Computed values

At the r²SCAN level, RuCr2V3 (space group P4/mmm, #123) shows a principal component of the electric field gradient at the chromium site of 0.92 ×10²¹ V/m², a (V_xx − V_yy)/V_zz at the Cr site of 0.00, a Cr quadrupolar coupling constant C_Q (absolute value) of 3.33 MHz, a highest nuclear quadrupole resonance frequency of chromium of 1.66 MHz, a principal component of the electric field gradient at the ruthenium site of -2.10 ×10²¹ V/m² and a (V_xx − V_yy)/V_zz at the Ru site of 0.00.

According to HSE06+SOC, In2Ag2TeSe3 (space group C2, #5) has a thermopower S (undoped, T = 600 K) of -538 uV/K and a thermopower S (undoped, T = 900 K) of -367 uV/K.

According to r²SCAN, Y5In2O2 (space group Imma) has a lowest principal value of ρ_e-ph at 300 K from r2SCAN with any correction for spin-orbit interaction of 71.19 μΩ cm.

According to MS-PBEl, CrNbHfN3 (space group C2/m, #12) (remark: not the ground state) has a density of states N(E) averaged over approximately E_F ± 0.4 eV of 0.373 states/eV per atom, a near-E_F spin polarization of 12.87 % and a maximum spin magnetic moment on a single atom of 2.923 μ_B.

At the r²SCAN level, CoYGe3 (space group Cmmm, #65) (remark: metallic, and in good metals electrons carry most of the heat) shows a Pugh's ratio B/G of 1.76, a longitudinal wave velocity of 5.33 km s⁻¹, a transverse speed of sound of 3.03 km s⁻¹, an average speed of sound of 3.37 km s⁻¹, a θ_Debye of 384 K and a minimum lattice thermal conductivity of 0.93 W/m·K.

At the r²SCAN level, TiNb5Rh6 (space group Immm) shows a volume per atom of 15.6 Å³ per atom.

According to r²SCAN+D3(BJ), a two-dimensional structure of VSe2 (space group P-6m2, #187) (4-layer) has an energy of cleavage of 0.45 J/m^2.

At the HSE level, KCs2I3 (space group P-3m1, #164) shows a lattice parameter a of 5.354 Å, a length of lattice vector c of 13.22 Å, a calculated density of 3.470 g/cm3, a nearest-neighbor distance averaged over all atoms of 3.760 Å and a minimum atomic pair distance r_min of 3.644 Å.

According to r²SCAN, W2NbTa8 (space group C2/m, #12) has a per-atom electron population of the occupied Ta(5d) states of 4.0, a barycentre of the filled part of the Ta 5d band referenced to the Fermi energy of -1.85 eV, a per-atom electron population of the occupied Nb(4d) states of 4.4, a barycentre of the filled part of the Nb 4d band referenced to the Fermi energy of -1.69 eV, a per-atom electron population of the occupied W(5d) states of 5.0 and a barycentre of the filled part of the W 5d band referenced to the Fermi energy of -1.98 eV.

According to r²SCAN+SOC, conduction-band electrons in NaBr·2H2O (space group P21/c, #14) has a Seebeck coefficient S at T = 900 K and doping concentration 1e+18 cm⁻³ of -530 uV/K, a Seebeck coefficient S at T = 900 K and doping concentration 1e+19 cm⁻³ of -333 uV/K and a Seebeck coefficient S at T = 900 K and doping concentration 1e+20 cm⁻³ of -154 uV/K.

At the r²SCAN level, AlSiCN (space group P3m1, #156) shows a n (E ⊥ c) of 2.316 and a n (E ∥ c) of 2.311.

At the r²SCAN level, the random-alloy phase of V0.524Ta1.476C (space group P-3m1, #164) shows a ΔH_f of -0.62 eV atom⁻¹.

According to r²SCAN+rVV10, Ni2Te3Se (space group C2/m) has an area-normalized exfoliation energy of 33.3 meV/Å², an E_exf per atom of 137 meV per atom, a monolayer density of states at the Fermi level of 0.47 per eV per atom, a monolayer work function of 4.70 eV and a layer thickness between outermost atomic planes of 3.18 Å.

According to LDA, NbCoSi (space group F-43m) (+1.5% uniaxial strain along [111]) has an E_strained − E_unstrained of 2.882 meV per atom and an axial stress under uniaxial loading (tensile positive) of 4.368 GPa.

At the r²SCAN with HSE06 band edges level, a substitutional La impurity at the Zn site in GaInZnO4 (space group R3m, #160) (growth conditions most conducive to defect formation) (remark: further charges may be stable) shows a formation energy with the Fermi level at midgap of 0.24 eV.

According to AM05, HgZn2SeTe2 (space group Cm, #8) (remark: doubtful: it includes the strain energy of another functional's geometry) has a ΔH_f of -0.38 eV atom⁻¹.

At the r²SCAN level, InAu4PdSr (space group I-4m2, #119) shows a mean Bader charge on strontium atoms of 1.47 e, a mean Bader charge on palladium atoms of -0.19 e, a mean Bader charge on gold atoms of -0.52 e and a mean Bader charge on indium atoms of 0.79 e.

According to r²SCAN, AlIrZr4 (space group I422, #97) has a bare intraband plasma frequency ħω_p of 2.75 eV, a minimum unscreened plasma energy over polarizations of 1.74 eV, a lowest-energy plasmon of 16.93 eV, a −Re(ε)/Im(ε) at a wavelength of 633 nm of 0.27, a solar energy absorption of an opaque layer of 36 % and a light transmittance τ_v of a 10 nm layer of 24 %.

At the GGA-PBEsol level, Al4Ni2CoFeIr4Zr4 (space group I-42m, #121) (+4.5% equibiaxial strain in (001)) shows a volume per atom of 15.3 Å³ per atom.

At the WC level, Zr2TaMn3 (space group P4/mmm) (remark: doubtful) shows a maximum spin magnetic moment on a single atom of 0.509 μ_B.

At the GGA-PBEsol level, CoFeTaTi (space group F-43m, #216) (remark: without LO-TO splitting) shows a highest optical phonon frequency at Γ of 256 cm⁻¹.

According to r²SCAN, KScHBP2O9 (space group P-1) has a per-atom electron population of the occupied K(3p) states of 6.0, an occupied K 3p band center relative to the valence band maximum of -10.90 eV, a per-atom electron population of the occupied Sc(3d) states of 1.1, an occupied Sc 3d band center relative to the valence band maximum of -3.22 eV, a per-atom electron population of the occupied H(1s) states of 0.3 and an occupied H 1s band center relative to the valence band maximum of -6.43 eV.

According to r²SCAN, the (11-20) face of Nb3Se4 (space group P63/m, #176) (outermost layer a half-occupied layer of Se, subsurface Nb) has a displacement of surface selenium atoms away from the middle of the slab of 0.12 Å.

At the HSE06+SOC level, AlCdCuTe3 (space group Cm, #8) shows an intrinsic S at T = 900 K (DOS scattering model) of -668 uV/K.

According to r²SCAN+U and HSE06, VOF (space group P21, #4) has an ε_∞ of 4.12, an ε_0 − ε_∞ of 7.88, a refr. index of 2.03, a double refraction of 0.162, an optical reflectivity at photon energies below E_g of 0.115 and a high-frequency polarizability α_∞ of 4.01 Å³ per formula unit.

At the r²SCAN level, PtFe5 (space group P4/mmm, #123) shows a magnitude of the Pt spin magnetic moment with spin-orbit coupling of 0.56 μ_B and a total spin magnetization with SOC of 14.72 μB per formula unit.

According to r²SCAN+rVV10, ScBaSi (space group P4/nmm, #129) has a calculated density of 4.03 g/cm3, an energy above the convex hull of competing phases of 47 meV per atom, an energy of cohesion of 4.34 eV atom⁻¹ and an electronic DOS g(E_F) of 0.44 per eV per atom.

At the r²SCAN level, La2MgIr4Ge3 (space group P-4m2) shows a Mg quadrupolar coupling constant C_Q (absolute value) of 0.457 MHz and a highest nuclear quadrupole resonance frequency of magnesium of 0.137 MHz.

At the r²SCAN+rVV10 level, P63/mmc Ta4AlC3(0001) on Im-3m W(111), fit 4 shows a work of separation per unit area of 4.62 J/m^2, a minimum interfacial distance of 2.55 Å and a work function difference (Ta4AlC3 minus W) of 0.718 eV.

According to r²SCAN, rock-salt ZnSe has a C11 of 129 GPa, a C12 of 58.0 GPa and a C44 of 45.5 GPa.

At the WC level, CaScAu2Ge2 (space group P-3m1) shows a density of states N(E) averaged over approximately E_F ± 0.2 eV of 0.464 states/eV per atom.

According to r²SCAN, ZnNi2CoSc4 (space group R-3m, #166) has a mean Bader charge on scandium atoms of 1.47 e, a mean Bader charge on cobalt atoms of -1.49 e, a mean Bader charge on nickel atoms of -1.60 e and a mean Bader charge on zinc atoms of -1.18 e.